Calculated properties

## Al0.7Nd0.3O1.5/monolayer WS2 insulator-semiconductor interface
r2SCAN with hybrid band edges results
remark: a learned potential made the glass; this method failed its lab check; 4f levels left out
electron injection barrier: 2.487 eV
hole injection barrier: 1.757 eV

## V3B2(100)/Sr2In2O5(100) contact
r2SCAN+rVV10 with HSE06 band edges results
remark: this method failed a lab check: a barrier's change between two metals on one substrate
φ_Bn: -0.0107 eV
φ_Bp: 2.31 eV

## ZrW2 on AlN(0001)
r2SCAN with HSE06 band edges results
remark: this method failed its lab check
φ_Bn: 3.11 eV
φ_Bp: 2.50 eV

## amorphous Hf0.5Nb0.5O1.64N0.41 on GaN
r2SCAN with hybrid band edges results
remark: a learned potential made the glass; this method failed a lab check: barrier for electrons
electron injection barrier: 0.391 eV

## La0.7Lu0.3O1.5/4H-SiC insulator-semiconductor interface
r2SCAN with hybrid band edges results
remark: a learned potential made the glass; this method failed a lab check: barrier for electrons
electron injection barrier: 0.338 eV

## NiGe(001)/Zr3GeO8(001) contact
r2SCAN+rVV10 with HSE06 band edges results
remark: this method failed a lab check: a barrier's change between two metals on one substrate
φ_Bn: 1.58 eV
φ_Bp: 4.14 eV

## TiCu2Al on CdSe(0001)
r2SCAN with HSE06 band edges results
remark: this method failed its lab check
φ_Bn: -0.41 eV
φ_Bp: 1.83 eV

## In(101)/monolayer WS2
r2SCAN+rVV10 with HSE06 band edges results
remark: this method failed a lab check: a barrier's change between two contacts, against spectra
φ_Bn: 0.306 eV
φ_Bp: 1.76 eV

## Zn0.8Ga0.2O1.1/GaN insulator-semiconductor interface
r2SCAN with hybrid band edges results
remark: a learned potential made the glass; this method failed a lab check: barrier for electrons
electron injection barrier: -0.353 eV

## TaB2(10-12)/Ag2O(110) contact
r2SCAN+rVV10 with HSE06 band edges results
remark: this method failed a lab check: a barrier's change between two metals on one substrate
φ_Bn: 0.148 eV
φ_Bp: 0.883 eV

## NbIr on top of InGaP2(001)
r2SCAN with HSE06 band edges results
remark: this method failed its lab check
φ_Bn: 0.69 eV
φ_Bp: 1.04 eV

## monolayer ZrSe2 on AuIn2(111)
r2SCAN+rVV10 with HSE06 band edges results
remark: this method failed a lab check: a barrier's change between two contacts, against spectra
φ_Bn: 0.239 eV
φ_Bp: 0.804 eV

## SrHg(110)/hexagonal GaN(11-20) contact
r2SCAN+rVV10 with HSE06 band edges results
remark: this method failed a lab check: a barrier's change between two metals on one substrate
φ_Bn: 1.01 eV
φ_Bp: 2.19 eV

## amorphous Be0.7Zr0.3O1.3 on GaN
r2SCAN with hybrid band edges results
remark: a learned potential made the glass; this method failed a lab check: barrier for electrons
electron injection barrier: 1.909 eV

## Au(111)/Se(10-10) contact
r2SCAN+rVV10 with HSE06 band edges results
remark: this method failed a lab check: a barrier's change between two metals on one substrate
φ_Bn: 0.603 eV
φ_Bp: 0.972 eV
experimental value: Au on Se (amorphous): Schottky barrier for electrons 1.3 eV (internal photoemission), Schottky barrier for holes 0.85 eV (internal photoemission)

## NbTe2(20-1)/CdTe(110) contact
r2SCAN+rVV10 with HSE06 band edges results
remark: this method failed a lab check: a barrier's change between two metals on one substrate
φ_Bn: 0.641 eV
φ_Bp: 0.650 eV

## CaZrO3(001) (orthorhombic perovskite structure)/Nb(110) interface
r2SCAN+rVV10 with HSE06 band edges results
φ_Bn: 0.886 eV

## Zr2Co on top of 6H-SiC(0001)
r2SCAN with HSE06 band edges results
remark: this method failed its lab check
φ_Bn: 0.77 eV
φ_Bp: 2.13 eV

## IrSi on top of Si(001), with Sn segregation
r2SCAN with HSE06 band edges results
remark: this method failed its lab check
φ_Bn: 0.61 eV
φ_Bp: 0.51 eV

## WTe2(001)/InBr(110) contact
r2SCAN+rVV10 with HSE06 band edges results
remark: this method failed a lab check: a barrier's change between two metals on one substrate
φ_Bn: 1.21 eV
φ_Bp: 0.0958 eV

## YGe(001)/LaTaO4(100) contact
r2SCAN+rVV10 with HSE06 band edges results
remark: this method failed a lab check: a barrier's change between two metals on one substrate
φ_Bn: 0.289 eV
φ_Bp: 4.71 eV

## La5Si3 on top of Si(111), with P segregation
r2SCAN with HSE06 band edges results
remark: this method failed its lab check
φ_Bn: 0.39 eV
φ_Bp: 0.73 eV

## Re2P on top of SiGe(001)
r2SCAN with HSE06 band edges results
remark: this method failed its lab check
φ_Bn: 0.83 eV
φ_Bp: 0.20 eV

## LaPt2 on Ge(001)
r2SCAN with HSE06 band edges results
remark: this method failed its lab check
φ_Bn: 0.34 eV
φ_Bp: 0.31 eV

## WNi4 on top of Ge(001)
r2SCAN with HSE06 band edges results
remark: this method failed its lab check
φ_Bn: 0.59 eV
φ_Bp: 0.06 eV

## TiN(100)/monolayer TiS3
r2SCAN+rVV10 with HSE06 band edges results
remark: this method failed a lab check: a barrier's change between two contacts, against spectra
φ_Bn: 0.063 eV
φ_Bp: 1.052 eV

## PbWO4(001) (scheelite structure)/Pb(001) interface
r2SCAN+rVV10 with HSE06 band edges results
φ_Bn: 1.02 eV

## P4/mmm TiAl(110) on I41/amd ZrSiO4(100)
r2SCAN+rVV10 with HSE06 band edges results
remark: this method failed a lab check: a barrier's change between two metals on one substrate
φ_Bn: 1.54 eV
φ_Bp: 4.95 eV

## TiB2 on top of ZnO(10-10)
r2SCAN with HSE06 band edges results
remark: this method failed its lab check
φ_Bn: 0.00 eV
φ_Bp: 2.50 eV

## R32 Ni3S2(10-11) on Pa-3 SrN2O6(100)
r2SCAN+rVV10 with HSE06 band edges results
remark: this method failed a lab check: a barrier's change between two metals on one substrate
φ_Bn: 0.798 eV
φ_Bp: 4.98 eV

## P213 RhSi(110) on F-43m YPtSb(110)
r2SCAN+rVV10 with HSE06 band edges results
remark: this method failed a lab check: a barrier's change between two metals on one substrate
φ_Bn: 0.535 eV
φ_Bp: 0.108 eV

## Zr3O(0001)/MgO(100) contact
r2SCAN+rVV10 with HSE06 band edges results
remark: this method failed a lab check: a barrier's change between two metals on one substrate
φ_Bn: 2.09 eV
φ_Bp: 4.60 eV